InZnAg₂La in Cmcm, orthorhombic by HSE06 => DOS within ~0.4 eV of EF 0.469 states/eV per atom
Pt2AgB in Cmmm by rev-vdW-DF2 => DOS within ~0.4 eV of EF 0.355 states/eV per atom
MoFeO₄ in F4̄3m, cubic, N at the O position (NO), 1 out of 16 by PBEsol => DOS within ~0.4 eV of EF 0.359 states/eV per atom, spin polarization near EF -99.94 %, total spin magnetic moment of the cell 17 μB, maximum spin magnetic moment on a single atom 3.332 μB
Ta₄TiHf₃Si₄ in Amm2, orthorhombic, uniaxial strain ε = -1% along [010] by BEEF-vdW => DOS within ~0.4 eV of EF 0.509 states/eV per atom, strain energy per atom 1.945 meV per atom, uniaxial stress σ (positive in tension) -3.533 GPa
SnGa₄Zn₃Ba₂ in P4̄m2, tetragonal, neutral Ga-site vacancy (VGa) (site 1 of 3), cell size N_atoms = 30 by optB88-vdW => DOS within ~0.4 eV of EF 0.368 states/eV per atom
In₂Ag₂SeSTe₂ in R3m, rhombohedral, (1,1) superlattice by PBEsol => DOS within ~0.4 eV of EF 0.313 states/eV per atom
Y₄AsTe₃ in Cmmm, orthorhombic, Ga at the As position (GaAs), 1 out of 4 by vdW-DF3-opt2 => DOS within ~0.4 eV of EF 0.435 states/eV per atom
CuCa₄ in P4̄2₁c, tetragonal by HISS => DOS within ~0.4 eV of EF 0.732 states/eV per atom, C11 45.59 GPa, C12 9.58 GPa, C13 9.90 GPa, C33 34.09 GPa, C44 0.15 GPa
WZrN₂ in P6̄, hexagonal, (0001) plane strained biaxially by -3%, remaining dimensions unchanged by r2SCAN => DOS within ~0.4 eV of EF 0.149 states/eV per atom, strain energy per atom 50.04 meV per atom, ⟨σ∥⟩ (tension positive) -23.70 GPa
Zn₂CdMn in I4/mmm, tetragonal by PBEsol => DOS within ~0.4 eV of EF 0.470 states/eV per atom, maximum spin magnetic moment on a single atom 3.391 μB, magnetocrystalline anisotropy per atom (positive favours an easy axis over an easy plane) -0.018 meV per atom, uniaxial magnetocrystalline anisotropy constant Ku (positive for easy axis) -0.189 MJ/m³, μ_orb of the most magnetic element 0.015 μB, modulus of rigidity (Hill average) 35.64 GPa
Ag₃Cu₃Pt₂ in R3̄m, rhombohedral, (1,1) superlattice by r2SCAN => DOS within ~0.4 eV of EF 0.344 states/eV per atom
W3ReSSe7 in Pm by rVV10 => DOS within ~0.4 eV of EF 0.257 states/eV per atom, maximum spin magnetic moment on a single atom 0.000 μB